Formula  Space group  Functional  Result
Er2Co3Ge5  C2/c  r²SCAN  mean Bader basin volume (Er) 15.1 Å³; mean Bader basin volume (Co) 13.6 Å³; mean Bader basin volume (Ge) 17.3 Å³
CaMoF5  C2/c, #15  r2SCAN+U  mean Bader basin volume (Ca) 11.8 Å³; mean Bader basin volume (Mo) 13.4 Å³; mean Bader basin volume (F) 16.7 Å³
Y4SbSe3  I4/mmm, #139  r2SCAN+rVV10  mean Bader basin volume (Y) 16.3 Å³; mean Bader basin volume (Sb) 39.0 Å³; mean Bader basin volume (Se) 32.4 Å³
La2Rh4CuP3  P-4m2, #115  r²SCAN  mean Bader basin volume (La) 19.4 Å³; mean Bader basin volume (Rh) 17.4 Å³; mean Bader basin volume (Cu) 12.2 Å³; mean Bader basin volume (P) 16.1 Å³